Computed values

[r²SCAN] Ca3Au7Sn4 [Imm2]: formation enthalpy = -0.54 eV/atom
[r²SCAN+D3(BJ)] InGaSeTe [P3m1], neutral interstitial O atom, relative to the pure elements, supercell of 36 atoms: E_form = -2.03 eV